First-principles data

* Cl5CoCuK (C2/c, no. 15): r2SCAN+U+rVV10 average spin moment ms per Cu site including the moments it induces 1 Bohr magnetons, average spin moment ms per Co site including the moments it induces 3 Bohr magnetons
* hollandite-type Cr4O8Rb: r²SCAN average spin moment ms per Cr site including the moments it induces 2.25 Bohr magnetons
* AcRhTcO6 (P312): r²SCAN average spin moment ms per Tc site including the moments it induces 1 Bohr magnetons
* O4Sr2Tc (I4/mmm, no. 139): r²SCAN average spin moment ms per Tc site including the moments it induces 2.59 Bohr magnetons
* CsO6PtTe (P312, no. 149): r²SCAN average spin moment ms per Pt site including the moments it induces 1 Bohr magnetons
* CoNi2V (P4/mmm, no. 123): r²SCAN average spin moment ms per V site including the moments it induces 0.71 Bohr magnetons, average spin moment ms per Co site including the moments it induces 0.60 Bohr magnetons
* As2FeTi6 (P-62m, no. 189): r²SCAN (remark: With all its spins parallel, the crystal lies 0.79 meV per spin above this order in r2SCAN, which is far more than in the model. So its spins don't follow the model, and none of these values can be relied on) average spin moment ms per Fe site including the moments it induces 0.51 Bohr magnetons
* NaMnP2O7 (P21): r2SCAN+U average spin moment ms per Mn site including the moments it induces 4 Bohr magnetons
* Cu2Mn2Sb4Sr3 (P-3m1, no. 164): r²SCAN average spin moment ms per Mn site including the moments it induces 4.73 Bohr magnetons
* manganese(II) sulfate (Pnma, no. 62): r2SCAN+U average spin moment ms per Mn site including the moments it induces 5 Bohr magnetons
* CoMoP (P-62m, no. 189): r²SCAN average spin moment ms per Co site including the moments it induces 0.20 Bohr magnetons
* Br4EuSn (R-3m, no. 166): r2SCAN+U average spin moment ms per Eu site including the moments it induces 6.97 Bohr magnetons